Pnma SrZrO3(010) on Fm-3m Ag(100) was studied in r²SCAN+rVV10 (remark: an idealized interface; this method failed its lab check), where its high-frequency (clamped-ion) inverse interface capacitance equals 0.1 m²/F and its frozen-ion interfacial contribution to the equivalent oxide thickness equals 0.0 Å.